Calculated properties

formula; symmetry; functional; permittivity at 633 nm (ε1); permittivity at 633 nm (ε2)
orthorhombic Ge1 La1 Pt2; Pnma; r2SCAN; 6.8; 25
trigonal Cs1 Hg2 K1 Sb2; P-3m1; r²SCAN+rVV10; 13; 8.8
ScCuAs2; P4/nmm; r2SCAN; 3.4; 18
orthorhombic Mg5 Zn6; Cmmm; r2SCAN; -23; 34
Pd2GaAl2; P-3m1; r2SCAN; -4.5; 17
orthorhombic As1 C2 Zr4; Cmcm; r2SCAN; 2.3; 13
Sc4PtAu3; Pmm2; r2SCAN; -6.3; 13
orthorhombic Bi2 Pt1 Sr1; Cmmm; r²SCAN+rVV10; 2.8; 15
Ag2Te; Pmmn; r2SCAN; 12; 12
hexagonal Ge3 Sb3 Y10; P-62m; r2SCAN; 4.9; 16
tetragonal B2 In1 Ir5 Mg2; P4/mbm; r2SCAN; 4.4; 16
RhCu4Zn5; P4/mmm; r2SCAN; -14; 9.3